Calculated properties

compound  space group  method  remark  magnetic moment per atom [μ_B/atom]
AgBiP2Se6  R-3, no. 148  r2SCAN+rVV10  -  0.00
LiGd2TaO6  P21/c  DFT (PBE)  -  0.00
HfLi2Rb2Se4  P42/mcm, no. 132  DFT (r2SCAN)  -  0.00
eta-carbide CCr3Nb3  -  DFT (r2SCAN)  -  0.00
CaPo (calcium polonide)  F-43m, no. 216  DFT (r2SCAN)  -  0.00
NaAlGe  P4/nmm  DFT (r2SCAN)  -  0.00
BiF6K3  R3, no. 146  hybrid DFT (HSE06)  -  0.00
Y3Pa2Ir2  C2  DFT (r2SCAN)  -  0.29
CrO7ScV  R3, no. 146  PBE+U  -  0.00
SeTeTi  C2/m, no. 12  r2SCAN+D4  -  0.00
CrCs3F5  P4/mmm, no. 123  r2SCAN+U  the magnetic order is undecided  0.44
Cl3La3P  Pm-3m, no. 221  DFT (r2SCAN)  -  0.00
Co2Pt  C2/c, no. 15  DFT (r2SCAN)  -  1.43
GeTe3Y  R-3, no. 148  optB86b-vdW  -  0.00
C2Li2MgO6  P-1, no. 2  hybrid DFT (HSE06)  -  0.00
CoCs2Mn2S4  C222, no. 21  DFT (r2SCAN)  the magnetic order is undecided  0.00
Al3Mo  Pm-3m, no. 221  DFT (PBE)  -  0.20
HgPbY  P-62m, no. 189  DFT (r2SCAN)  -  0.00
PbIr2S4  Fd-3m  DFT (r2SCAN)  -  0.00
LiGaI2  I41/amd  r2SCAN+rVV10  -  0.00
MgZnF4  P21/c  DFT (r2SCAN)  -  0.00
As2HfMn  P-3m1, no. 164  DFT (r2SCAN)  the magnetic order is undecided  1.07
PtSbSr  I41md, no. 109  r2SCAN+rVV10  -  0.00
B2S3 (boron sulfide)  P-6c2, no. 188  r2SCAN+rVV10  -  0.00
Rb6(TeO3)TeF2  Cm  DFT (r2SCAN)  -  0.00
B4Na3Ni4O12  R3, no. 146  r2SCAN+U  -  0.00
LuNaO2  R-3m, no. 166  DFT (r2SCAN)  -  0.00
AgF7MgPb  Pnma, no. 62  DFT (r2SCAN)  -  0.00
NpCoC2  Amm2  DFT (r2SCAN)  the magnetic order is undecided  0.00
Nb6PdSb  Pm-3, no. 200  DFT (r2SCAN)  -  0.00
FGe2K2Pt4  R-3m, no. 166  DFT (r2SCAN)  -  0.00
CsP3Zr2  P-3m1, no. 164  r2SCAN+rVV10  -  0.00